DFT results

We ran LAK on Hf substituting for Ta (Hf<sub>Ta</sub>) in ScTa<sub>2</sub>Al<sub>4</sub> (space group I4/mmm) (1/8 substitution) and found that its density of states within about 0.4 eV of the Fermi level is 0.436 states/eV per atom.
We ran HSE06 hybrid DFT on Sb substituting for Mn (Sb<sub>Mn</sub>) in MnAl<sub>12</sub> (space group Im-3) (1/4 substitution) and found that its density of states within about 0.4 eV of the Fermi level is 0.325 states/eV per atom.